## monoclinic F2 O6 Sc1 Se2 Y1 (Pm, #6)
HSE06+BSE results
binding energy of the lowest Q = 0 exciton: 1.226 eV
energy of the first bright exciton: 4.000 eV
n(589 nm) with excitonic effects: 1.913